Simulation summary

Calculations on Cr2Ni9Sb in P4/mmm with r2SCAN yield a zz component of the Cr electric-field-gradient tensor in its principal axis system of -0.18 ×10²¹ V/m², a quadrupole asymmetry parameter for chromium of 0.00, a magnitude of the Cr quadrupole coupling constant of 0.653 MHz, a highest Cr NQR frequency of 0.327 MHz, a zz component of the Sb electric-field-gradient tensor in its principal axis system of 2.84 ×10²¹ V/m² and a quadrupole asymmetry parameter for antimony of 0.00.
With r2SCAN, we obtain for CuAg8 in P-31m a product of resistivity and electron mean free path along the least favourable axis of 9.99 ×10⁻¹⁶ Ω m².
With r2SCAN, we obtain for Mg2ZnP2 in P3m1 (temperature: 300 K) a phonon frequency below which 50% of the heat is carried for a grain size of 100 nm of 77 cm-1 and a phonon frequency below which 90% of the heat is carried for a grain size of 100 nm of 207 cm-1.
With r2SCAN+rVV10 and r2SCAN, we obtain for Ba4O3 in P-43m an electron Fröhlich coupling constant of 0.177, an electron polaron binding energy Ep of 6.2 meV, a polaron mass for electrons of 0.36 m_0, a hole Fröhlich coupling constant of 0.173, a binding energy E_pol of a hole polaron of 6.1 meV and a polaron effective mass mp* (holes) of 0.54 m_0.
With r2SCAN, we obtain for ScAg2Au8 in C2/m an intraband plasma frequency of 4.81 eV, an rms Fermi velocity ⟨v_F²⟩^(1/2) of 7.41 ×10⁵ m/s, a ρ0λ product of 17.0 ×10⁻¹⁶ Ω m², a lowest free-carrier plasma energy of 4.53 eV, a max. plasma freq. of 5.06 eV and a ρλ along the most favorable axis of 15.5 ×10⁻¹⁶ Ω m².
With PBEsol, we obtain for δ-Gd2Si2O7 in Pnma a highest polar longitudinal optical phonon frequency of 1037 cm-1.
Calculations on Sr2Mg15In2 in R-3m with r2SCAN yield a product of resistivity and electron mean free path along the least favourable axis of 30.0 ×10⁻¹⁶ Ω m².
With r2SCAN, we obtain for Sn substituting for Al (site 1 of 4) in GaAl2AsSb2 in P3m1 (1 in 16) a lattice constant a of 4.264 Å, a lattice parameter c of 20.93 Å, an average of the 4 shortest interatomic distances from the doping site of 2.714 Å and a change in average atomic volume of 1.289 %.
With r2SCAN, we obtain for Zr3Al2 in P42/mnm an average on-site IFC (Zr) of 119 N/m and an average on-site IFC (Al) of 130 N/m.
Calculations on Ti5Mg4 in I4/mmm with r2SCAN yield an electronic density of states near the Fermi level (within about 0.2 eV) of 0.739 states/eV per atom, a spin polarisation in the vicinity of the Fermi level of -10.57 % and a maximum atom-resolved spin moment of 1.075 μB.
With r2SCAN+rVV10, we obtain for P4/nmm NaMgAs(101)/Fd-3m Si(110), coincidence cell 3 a work of separation (WoS) of 0.761 J m⁻², a minimum interfacial distance of 2.36 Å and an interface dipole Δ of -1.87 eV.
With PBE0@PBE, we obtain for rhombohedral KNbO3 in R3m a calculated largest energy gap near the Fermi level of 4.842 eV and a calculated HOMO-LUMO energy gap ΔEHL of 4.842 eV.
With r2SCAN, we obtain for Au4GeBi2 in P21/m an average Au Bader charge of -0.45 e, an average Ge Bader charge of 0.53 e and an average Bi Bader charge of 0.64 e.
With r2SCAN+rVV10, we obtain for C16H14Br2S2 in P1 an average C Bader charge of -0.04 e, an average H Bader charge of 0.06 e, an average S Bader charge of -0.02 e and an average Br Bader charge of -0.10 e.
Calculations on the (110) facet of Rh2ZnGe in Fm-3m (10.6 Å thin film) with optB88-vdW yield an electronic density of states near the Fermi level (within about 0.2 eV) of 0.388 states/eV per atom.
With r2SCAN, we obtain for PdPt2B in Imma a N(EF) of 0.56 per eV per atom.